Computed values

Zr<sub>2</sub>Mo<sub>4</sub>Ga<sub>3</sub>C<sub>3</sub> (C2/c, monoclinic) by r²SCAN => unit-cell volume (Z = 4) 676.8 Å³
V<sub>3</sub>SnSe<sub>8</sub> (P-3m1, trigonal) by BEEF-vdW => unit cell volume 289.5 Å³, number of atoms in the cell 12
Cs6O2ICl (P-6m2) by SevenNet-l3i5 (machine-learned potential) => unit cell volume (10 atoms) 412.9 Å³
La2O(CN2)2 (C2/c) by r²SCAN+rVV10 => conventional cell volume 494.3 Å³, number of atoms in the cell 36
LuCoSi3 (Cmmm) by r²SCAN => conventional cell volume (20 atoms) 312.4 Å³
cubic perovskite KBiO<sub>3</sub> by MACE-MPA-0 (machine-learned potential) => cell volume V (5 atoms) 79.93 Å³
MnCoCl3I (P1, No. 1) by PBEsol (remark: not the ground state) => cell volume V (Z = 1) 178.3 Å³, volume per atom 29.72 Å³
GeBiSbS<sub>4</sub> (I-4m2, tetragonal) by PBEsol => volume of the conventional unit cell 326.4 Å³, number of formula units Z 2
antifluorite Rb<sub>2</sub>Te (Fm-3m, cubic) by r²SCAN+rVV10 => unit cell volume (12 atoms) 608.9 Å³
AgPt<sub>7</sub>Ge<sub>2</sub> (Cm, monoclinic) by r²SCAN => volume of the unit cell (Z = 2) 326.4 Å³
KNaAg2Se2 (P-3m1) by WC => cell volume 142.8 Å³, number of formula units Z 1
KGaSnS<sub>4</sub> (I-4, tetragonal) by LDA => unit-cell volume (14 atoms) 366.5 Å³
Li3ZrNbTe2O12 (P1) by r²SCANh => unit-cell volume 207.7 Å³, number of formula units Z 1, volume per atom 10.93 Å³
MnW<sub>2</sub>Cl<sub>8</sub> (P2/m, monoclinic) by r²SCAN+U+rVV10 => unit cell volume (Z = 1) 261.9 Å³
MgCu<sub>2</sub>GeSe<sub>4</sub> (I-42m, tetragonal) by HSE06 => cell volume 365.3 Å³, number of atoms in the cell 16
VS<sub>3</sub> (P2<sub>1</sub>/m, monoclinic) by r²SCAN+rVV10 => volume of the unit cell 410.6 Å³, number of formula units Z 6